DFT results

When BaP6N12H4 in Fmm2 is calculated with r2SCAN meta-GGA, the electric field gradient V_zz at Ba is -13.3 ×10²¹ V/m², the EFG asymmetry parameter η at the Ba site is 0.12, the magnitude of C_Q(Ba) is 75.8 MHz, the position of the highest-frequency peak in the barium NQR spectrum is 38.0 MHz, the electric field gradient V_zz at H is 3.41 ×10²¹ V/m² and the EFG asymmetry parameter η at the H site is 0.17.

When barium lanthanum nickel antimonide (BaLaNi₂Sb₂) in P3̄m1, no. 164 is calculated with r2SCAN+rVV10, the electric field gradient V_zz at Ba is -7.90 ×10²¹ V/m², the EFG asymmetry parameter η at the Ba site is 0.00, the magnitude of C_Q(Ba) is 45.1 MHz, the position of the highest-frequency peak in the barium NQR spectrum is 22.6 MHz, the electric field gradient V_zz at La is -2.94 ×10²¹ V/m² and the EFG asymmetry parameter η at the La site is 0.00.